TaCuGaAl (Pmmm) | HSE12s | volume of the unit cell: 58.96 Å³ | number of atoms in the cell: 4
Cu2ZnPbS2Se2 (Fmm2) | optB88-vdW | volume of the unit cell (32 atoms): 748.8 Å³
delafossite ScCuO2 (R-3m) | OFR2 | unit cell volume (hexagonal axes): 151.6 Å³ | number of atoms in the cell: 12
Ti3Pd2 (P4/mmm) | DFT-PBEsol | cell volume (Z = 2): 153.0 Å³